compound  space group  theory  remark  result
monoclinic Fe₂Ba₂Si₂C  C2/m  r2SCAN  -  logarithmic volume derivative of the magnetic moment 1.91; bulk modulus 43.1 GPa
orthorhombic Zn₃Ni₅  Cmmm  r2SCAN  -  logarithmic volume derivative of the magnetic moment 2.20; bulk modulus 180 GPa
Sc2FeCo3  P63/mmc  r2SCAN  -  logarithmic volume derivative of the magnetic moment 0.95
tetragonal Zn₄Pd₃Mn  P4/mmm  r2SCAN  -  logarithmic volume derivative of the magnetic moment 0.62; bulk modulus 133 GPa
tetragonal Al₄Ru₅Fe  P4/mmm  r2SCAN  -  logarithmic volume derivative of the magnetic moment 0.97; bulk modulus 224 GPa
D019 Co₃Mo  P6₃/mmc  r2SCAN  -  logarithmic volume derivative of the magnetic moment 2.50; bulk modulus 227 GPa
tetragonal Al₈Cr₄Tm  I4/mmm  r2SCAN  4f moments left out  logarithmic volume derivative of the magnetic moment 1.04; bulk modulus 97.8 GPa
tetragonal Fe₂TbSi₂  I4/mmm  r2SCAN  4f moments left out  logarithmic volume derivative of the magnetic moment 0.70; bulk modulus 128 GPa